According to PBEsol, cubic Ni4ZrMg (space group F-43m) has a cell volume (24 atoms) of 311.0 Å³.
According to GAM, tetragonal PtNi2Zr5 (space group P-4m2) has a cell volume of 150.5 Å³ and a number of atoms in the cell of 8.
At the r2SCAN level, tetragonal KN3 (space group I4/mcm) shows a cell volume (16 atoms) of 261.1 Å³.
According to r2SCAN+rVV10, tetragonal PtPoI (space group P4_2/mmc) has a cell volume of 370.0 Å³ and a number of formula units Z of 4.
According to r2SCAN, LaNiGa2 (space group C2/m) has a cell volume of 632.3 Å³ and a number of formula units Z of 8.
According to r2SCAN+U, orthorhombic TcCo2O4 (space group Imm2) has a cell volume of 307.2 Å³ and a number of formula units Z of 4.
At the r2SCAN+D3(BJ)-ATM level, cubic TaCsO3 shows a cell volume of 69.09 Å³ and a number of formula units Z of 1.
At the PBEsol level, monoclinic SnSiO4 (space group C2) shows a cell volume of 435.5 Å³ and a number of formula units Z of 4.
According to r2SCAN, rhombohedral Mo3Te4 (space group R-3) has a cell volume (hexagonal axes, Z = 6) of 1110 Å³.
According to PBEsol, rhombohedral Cr2O3 (space group R-3c) has a cell volume (hexagonal axes) of 279.5 Å³ and a number of formula units Z of 6.
According to r2SCAN, monoclinic PbCs2I4 (space group C2/m) has a cell volume (Z = 2) of 686.4 Å³.
According to r2SCANh, zincblende AlP (space group F-43m) has a cell volume (Z = 4) of 164.1 Å³ and a volume per atom of 20.51 Å³.
According to PBEsol, rhombohedral Zn3NiMg2 (space group R-3m) has a cell volume (hexagonal axes) of 266.4 Å³, a number of formula units Z of 3 and a volume per atom of 14.80 Å³.
At the PBEsol level, Sc3Ga4Si2 (space group P-62m) shows a cell volume (Z = 1) of 152.2 Å³.
According to MACE-MPA-0 (machine-learned potential), monoclinic Y2Ge2O7 (space group C2/m) has a cell volume (Z = 2) of 319.1 Å³.
According to LDA, trigonal CdMg2O3 (space group P-3m1) has a cell volume (6 atoms) of 61.32 Å³.